First-principles data

Rb2Ta3Ru8In2Sn5 [P4/mmm] by r2SCAN+rVV10 -> bulk modulus 121 GPa
Cd2AsI [Pna21] by r2SCAN+rVV10 -> bulk modulus 31 GPa
Na3LaO3 [Pm-3m] by r2SCAN -> bulk modulus 79 GPa
HfRuGe [P-62m] by r2SCAN -> bulk modulus 203 GPa
Y6C2AsS3 [C2/m] by r2SCAN -> bulk modulus 99 GPa
Pd2Au2Zn5 [P-1] by r2SCAN -> bulk modulus 131 GPa
SrCaPt10 [Pmmm] by r2SCAN -> bulk modulus 180 GPa
Sm3Os [Pnma] by r2SCAN -> bulk modulus 59 GPa
BaFeRhO6 [P312] by r2SCAN+U -> bulk modulus 96 GPa
ordered Sr0.5Ca0.5N [C2/m] by r2SCAN -> bulk modulus 55 GPa
BaLaGe2 [Cmcm] by r2SCAN -> bulk modulus 43 GPa
Ca2HgO2Cl2 [C2/m] by r2SCAN -> bulk modulus 49 GPa
FePdSe4 [C2/m] by r2SCAN+rVV10 -> bulk modulus 53 GPa
ordered SrHf0.75Zr0.25O3 [P-1] by r2SCAN -> bulk modulus 165 GPa
NaMnO4 [P21/c] by r2SCAN+rVV10 -> bulk modulus 28 GPa
Sn4Sb3Te [Cmmm] by r2SCAN+rVV10 -> bulk modulus 57 GPa
CoCrN2 [R3m] by r2SCAN -> bulk modulus 189 GPa
GdScGe2O7 [C2] by r2SCAN -> bulk modulus 131 GPa
PuPt2In7 [I4/mmm] by r2SCAN -> bulk modulus 74 GPa
Sc4Fe3Ga16 [P4/mmm] by r2SCAN -> bulk modulus 94 GPa
B1 RbF by r2SCAN -> bulk modulus 30 GPa [measured: bulk modulus = 27.33 GPa (rock salt, single crystal, from stiffness constants)]
KTiPSe5 [C2/m] by r2SCAN -> bulk modulus 14 GPa
Y8ZnIn3 [P63mc] by r2SCAN -> bulk modulus 56 GPa
LaRh2Sn4 [Pnma] by r2SCAN -> bulk modulus 100 GPa